Computed values

N1 Sb1 Zr6 [R-3] by DFT-r2SCAN → formation energy -0.71 eV per atom
CaAu7Zn5 [Imm2] by DFT-r2SCAN → Ca 3d PDOS at E_F (states/eV/Ca atom) 0.29, Au 5d PDOS at E_F (states/eV/Au atom) 0.059, Zn 3d PDOS at E_F (states/eV/Zn atom) 0.007
beta-gallium(II) sulfide, F replacing S by r2SCAN+rVV10 with HSE06 band edges → (+/0) thermodynamic transition level above the valence band edge 1.21 eV, (+/0) thermodynamic transition level below the conduction band edge 1.12 eV, (0/-) thermodynamic transition level above the valence band edge 1.36 eV, (0/-) thermodynamic transition level below the conduction band edge 0.97 eV
CH3N3O2Se [P-1] by HSE06+BSE → E_B of the lowest-lying direct exciton 3.100 eV, spectral position of the lowest-energy bright exciton 3.167 eV
As6 Zn1(1 0 0) surface [Cm] by DFT-r2SCAN → surface formation energy 0.42 J/m²
CrNi5Rh2 [Pbam] by DFT-r2SCAN → average Cr Bader charge 0.93 e, average Ni Bader charge 0.01 e, average Rh Bader charge -0.49 e
Ba3Rh(CN)3 [P63/m] by AMSET without the carriers' screening of phonons (r2SCAN's bands fitted to HSE06's, with spin-orbit coupling) → POP share of the total hole scattering rate at 600 K (pure crystal) 97 %, thermoelectric power factor (PF) anisotropy ratio, best/worst axis, with hole doping optimized for the best axis (AMSET, T = 600 K) 7.7, p-type PF_max (AMSET, best axis, 600 K) 10.8 μW/(cm K²), AMSET-predicted p-type electrical conductivity at a carrier density of 10¹⁹ cm⁻³ and T = 600 K 2 S/cm, AMSET carrier mobility at a p-type doping level of 10¹⁹ cm⁻³ and T = 600 K 1 cm2/V·s
K2NaGaSb2 [Ibam] by r2SCAN+rVV10 shifted to the HSE06 gap → long-wavelength refractive index 2.85, ε_∞ 8.15, refractive index at a wavelength of 589 nm 3.47, Δn(λ → ∞) 0.256, birefringence at 589 nm 0.522, energy at which direct absorption first reaches 1 per micrometre 1.59 eV
Ge6 Ni7 Sc4 [Im-3m] by DFT-r2SCAN → absolute value of eQV_zz/h at the germanium nucleus 24.3 MHz, highest-frequency Ge NQR line 4.05 MHz
Bi1 Ga1 In2 S6 [P21/m], positive charge carriers (holes) by r2SCAN + spin-orbit coupling → maximum power factor per unit relaxation time (PF/τ) at room temperature 15 ×10¹⁰ W/(m K² s), maximum power factor per unit relaxation time (PF/τ) at 600 K 23 ×10¹⁰ W/(m K² s), maximum power factor per unit relaxation time (PF/τ) at 900 K 30 ×10¹⁰ W/(m K² s)
Au1 Br1 Cl3 Ga1 [P1] by r2SCAN+rVV10 → distance to the convex hull 61 meV/atom, cohesive energy (E_coh) 2.93 eV per atom, density 4.43 g/cc, formation energy with SOC -0.872 eV per atom
S3 Tl4 [P21/c] by r2SCAN+rVV10 → Pugh's ratio B/G 2.72, speed of longitudinal sound waves 2.31 km/s, shear wave velocity 1.15 km/s, average speed of sound 1.29 km/s, Debye temperature 126 K, minimum lattice thermal conductivity κ_min 0.28 W/m-K